Within DFT-r2SCAN, CaSn3O(PO4)3 [P2_1/m, monoclinic] is found to have a Sn 5s electron count per atom (filled states) of 1.2, a DOS-weighted average of E − E_F over occupied Sn 5s states of -6.31 eV, a Sn 5p electron count per atom (filled states) of 1.0, a DOS-weighted average of E − E_F over occupied Sn 5p states of -7.00 eV, a P 3p electron count per atom (filled states) of 1.1 and a DOS-weighted average of E − E_F over occupied P 3p states of -7.90 eV.
Within DFT-r2SCAN, LuB2C [Pbam] is found to have a C 2p electron count per atom (filled states) of 3.3 and a DOS-weighted average of E − E_F over occupied C 2p states of -5.39 eV.
Within DFT-r2SCAN, Co3GaGe2 [P6/mmm] is found to have a Co 3d electron count per atom (filled states) of 7.9, a DOS-weighted average of E − E_F over occupied Co 3d states of -2.14 eV, a Ga 4s electron count per atom (filled states) of 1.4, a DOS-weighted average of E − E_F over occupied Ga 4s states of -6.55 eV, a Ga 4p electron count per atom (filled states) of 2.1 and a DOS-weighted average of E − E_F over occupied Ga 4p states of -3.40 eV.
CuCoCl3 [C2/m, monoclinic] was studied in r²SCAN+U+rVV10, where its Cu 3d electron count per atom (filled states) equals 9.8, its occupied Cu 3d band center relative to the valence band maximum equals -0.86 eV, its Co 3d electron count per atom (filled states) equals 7.3, its occupied Co 3d band center relative to the valence band maximum equals -4.80 eV, its Cl 3p electron count per atom (filled states) equals 5.6 and its occupied Cl 3p band center relative to the valence band maximum equals -4.51 eV.